Computed values

rhombohedral Fe8SnTa3 (space group R3m) was studied in PBEsol+DMFT, where its electronic specific heat coefficient Cel/T equals 130.7 mJ/(mol K²).

Within PBEsol+DMFT, orthorhombic CuKNaS2 (space group Cmc2_1) is found to have an electronic specific heat coefficient Cel/T of 7.075 mJ/(mol K²).

monoclinic MgNi4Sb (space group C2/m) (lattice fixed to that of Ni4ZnSb) was studied in PBEsol+DMFT, where its electronic specific heat coefficient Cel/T equals 12.114 mJ/(mol K²).

MoIr3 (space group P63/mmc) (-1.5% uniaxial strain along [1-100]) was studied in PBEsol+DMFT, where its electronic specific heat coefficient Cel/T equals 7.136 mJ/(mol K²).

Within PBEsol+DMFT, orthorhombic CaCoIrSi2 (space group F222) (chemically ordered, F222) is found to have an electronic specific heat coefficient Cel/T of 4.680 mJ/(mol K²).

Within PBEsol+DMFT, tetragonal AlTi2W (space group P4/mmm) is found to have an electronic specific heat coefficient Cel/T of 6.000 mJ/(mol K²).

Within PBEsol+DMFT, cubic Co2ErZr (space group Fm-3m) (+1.5% biaxial strain parallel to (110)) is found to have an electronic specific heat coefficient Cel/T of 16.096 mJ/(mol K²).

Within PBEsol+DMFT, rhombohedral C2V2Zr (space group R-3m) is found to have an electronic specific heat coefficient Cel/T of 6.040 mJ/(mol K²).